Calculated properties

Formula  Space group  Theory  Result
BaPtAuIn  R3m, no. 160  r²SCAN  field gradient Vzz (Ba) -11.1 ×10²¹ V/m²; field gradient's asymmetry (Ba) 0.00; quadrupole coupling size (Ba) 63.3 MHz; highest NQR line (Ba) 31.7 MHz; field gradient Vzz (In) 19.9 ×10²¹ V/m²; field gradient's asymmetry (In) 0.00
TlNpSnBr6  P-31c  r2SCAN+U  field gradient Vzz (Tl) 0.70 ×10²¹ V/m²; field gradient's asymmetry (Tl) 0.00; field gradient Vzz (Sn) 0.175 ×10²¹ V/m²; field gradient's asymmetry (Sn) 0.00; field gradient Vzz (Br) -12.1 ×10²¹ V/m²; field gradient's asymmetry (Br) 0.63